First-principles data

Crystal  Space group  Functional  Result
InYBa2Te5  Cmc21  HSE06 hybrid DFT  cell volume V (36 atoms) 1326 Å³
Ga3YN4  P-43m  GFN1-xTB (tight binding)  cell volume V 92.47 Å³; number of formula units Z 1
In2AsP3O12  P63  PBE0  cell volume V (36 atoms) 487.1 Å³
SnSSe  Pmc21  r²SCAN+D3(BJ)  cell volume V 296.2 Å³; number of formula units Z 4